Crystal  Method  Local spin moment on Rh [Bohr magnetons]
CsCl-type HfRh  optB88-vdW  0.00